compound & symmetry & functional & result \\
\hline
Be6NiCo & P4/mmm & r2SCAN & net magnetic moment 0.00 μB per formula unit \\
Sr2ScAsS2 & I4/mmm & HSE06 & total magnetic moment per formula unit 0.00 μB \\